compound & symmetry & system & experimental value & method & remark & result \\
\hline
ordered GeTe0.25Se0.75 & R3m & Ge vacancy defect, Wyckoff position 9b at (0.16, 0.84, 0.33), most favourable chemical potential limit for the defect & - & r2SCAN+rVV10 with HSE06 band edges & Its formation energy is below zero at every Fermi level, so either the crystal takes up this defect in bulk, or a competing phase that would limit it isn't listed & formation energy (E_F = E_g/2) -0.53 eV \\
ReRh2 & Immm & - & - & HISS & - & mean density of states in a window of roughly ±0.2 eV centred on E_F 0.500 states/eV per atom; average Fermi velocity 7.297 10⁵ m/s; shear modulus (VRH average) 209.2 GPa; Young's modulus E in the Hill approximation 527.8 GPa; polycrystalline Poisson's ratio ν (Hill average) 0.261; longitudinal wave speed c_L in a polycrystal 6.357 km s⁻¹ \\
zinc(II) oxide & Pnma & (1 0 0) slab, t_film = 14.2 Å & - & r2SCAN-L & doubtful: it includes the strain energy of another functional's geometry & surface formation energy 0.80 J/m^2 \\
lithium aluminum telluride & P-3m1 & - & - & DFT (PBEsol) & - & volume 23.6 A^3/atom \\
NaIn2NpBr6 & R3 & - & - & r2SCAN+rVV10 & - & Np-site μ_spin magnitude (incl. SOC) 3.61 μB; total spin moment (SOC included) 3.88 μB per formula unit \\
SiO2 & I41/amd & - & SiO2 (quartz, P3121): refractive index = 1.553 (at 589.3 nm, 293 K); SiO2 (α-quartz, P3121): exciton binding energy = 0.6 eV (single crystal, approximate, absorption edge minus first exciton peak) & HSE06+BSE & - & binding energy E_bind of the lowest momentum-direct exciton 0.726 eV; refractive index n at 589 nm with electron-hole interaction 1.752 \\
Y5Si2B8 & P4/mbm & - & - & r2SCAN meta-GGA & - & Y 4d orbital occupancy per atom 2.0; yttrium 4d band centre (filled states only, Fermi level at zero) -2.79 eV; Si 3p orbital occupancy per atom 3.1; silicon 3p band centre (filled states only, Fermi level at zero) -2.42 eV; B 2p orbital occupancy per atom 2.4; boron 2p band centre (filled states only, Fermi level at zero) -4.68 eV \\
4H-Ge & P63/mmc & at 300 K & - & r2SCAN meta-GGA & - & 50% thermal conductivity accumulation frequency 59 cm⁻¹; 90% thermal conductivity accumulation frequency 143 cm⁻¹ \\
BaAgIn2 & R-3m & - & - & r2SCAN meta-GGA & - & heat of formation -0.41 eV/atom \\
Na2YBiTe4 & P2/m & +2% biaxial strain parallel to (100), zero out-of-plane strain & - & evGW@r2SCAN & - & calculated energy band gap 2.12 eV \\
BaNb2N4 & Cc & - & - & r2SCAN shifted to the HSE06 gap & - & refractive index in the long-wavelength limit 2.41; electronic dielectric constant 5.81; n(589 nm) 2.57; Δn(λ → ∞) 0.135; birefringence Δn at 589 nm 0.149; ν_d 11 \\
Nb3CoAl2C & Fd-3m & - & - & r2SCAN meta-GGA & - & Nb–C nearest-neighbor distance 2.18 Å; Co–Al nearest-neighbor distance 2.50 Å \\